Calculations on hexagonal Ni₃Sn with r²SCAN yield a magnetic moment per formula unit of 0.00 μB.

With r2SCAN+rVV10, we obtain for Na2PtI6 [R3] a magnetic moment per formula unit of 0.00 μB.

Calculations on AcRuSi [P4/nmm] with r²SCAN yield a total magnetic moment of 0.00 μB per formula unit.

Calculations on La2N [R-3m] with r2SCAN+D4 yield a magnetic moment per formula unit of 0.9 μB.

Calculations on LiMgCr(PO₄)₂ [#8] with r2SCAN+U yield a net moment per formula unit of 0.00 μB.

With WC, we obtain for L10 FeNi a magnetic moment of 3.12 μB per formula unit.

Calculations on otavite (cadmium carbonate) with r2SCANh yield a net moment per formula unit of 0.00 μB.

Calculations on ZnAsP [#33] with r2SCANh yield a net moment per formula unit of 0.00 μB.

With r²SCAN, we obtain for La₂ZnIn intermetallic [#225] (remark: the magnetic order is undecided) a magnetic moment of 0.70 μB per formula unit.

With r²SCAN, we obtain for Fe5NiAl4 [R3m] a total magnetic moment of 0.00 μB/formula unit.

With r²SCAN, we obtain for Ca2GaGeN [P21/m] (remark: the magnetic order is undecided) a net moment of 0.27 μB/formula unit.

With r2SCAN+rVV10, we obtain for KAu(IO₃)₄ [#1] a magnetic moment of 0.00 μB/formula unit.

Calculations on Bi3Cu(PO4)3Cl [P21/m] with HSE06 yield a magnetic moment of 0.00 μB per formula unit.

Calculations on V3CoN2 [P63/mmc] with GGA-PBEsol (remark: another spin order may be lower) yield a net magnetic moment of 0.81 μB per formula unit.

Calculations on filled skutterudite LaRu₄Sb₁₂ with r²SCAN yield a magnetic moment of 0.00 μB per formula unit.

Calculations on Sr₃MnSi₅O₁₄ [#150] with PBE+U (remark: another spin order may be lower) yield a net magnetic moment of 4.99 μB/formula unit.